DFT results

We ran r²SCAN on TaSiAs (P4/nmm) and found that its unit cell volume (6 atoms) is 96.48 Å³. We ran r²SCAN on Li$_{2}$Cu$_{3}$Ge (R$\bar{3}$m, No. 166) and found that its unit cell volume (hexagonal axes) is 247.9 Å³ and its number of formula units Z is 3. We ran r²SCAN on SbNO (I2$_{1}$2$_{1}$2$_{1}$, No. 24) and found that its unit cell volume (12 atoms) is 238.8 Å³ and its volume per atom is 19.90 Å³. We ran BEEF-vdW on Hf$_{3}$TiC$_{2}$N$_{2}$ (Pmm2, No. 25) and found that its unit cell volume (8 atoms) is 93.38 Å³. When Pd$_{7}$Cu$_{4}$Ga (P$\bar{3}$m1, No. 164) is calculated with PET-OMAD-S (machine-learned potential), the unit cell volume (Z = 1) is 161.4 Å³. We ran GGA-PBEsol on In$_{6}$PAs$_{5}$ (Pm, No. 6) and found that its unit cell volume is 331.1 Å³ and its number of formula units Z is 1. We ran HSE06+D3 on KGeAs (R3m, No. 160) and found that its unit cell volume (hexagonal axes) is 232.1 Å³ and its number of formula units Z is 3. We ran HSE on ScAl$_{2}$B$_{2}$N$_{5}$ (Imm2, No. 44) and found that its unit cell volume (20 atoms) is 180.4 Å³ and its volume per atom is 9.021 Å³. We ran r²SCAN on B2 FeCo (Pm$\bar{3}$m, No. 221) and found that its unit cell volume is 22.80 Å³ and its number of formula units Z is 1. When TlAuBi$_{2}$ (P4/mmm, No. 123) is calculated with PET-OMAD-S (machine-learned potential), the unit cell volume (4 atoms) is 104.0 Å³. When Ir$_{8}$Cu$_{2}$Al$_{5}$Ga (Amm2, No. 38) is calculated with PET-OMAD-S (machine-learned potential), the unit cell volume (32 atoms) is 422.9 Å³. When rock-salt EuSe (Fm-3m) is calculated with vdW-DF-cx, the unit cell volume is 216.2 Å³ and the number of formula units Z is 4.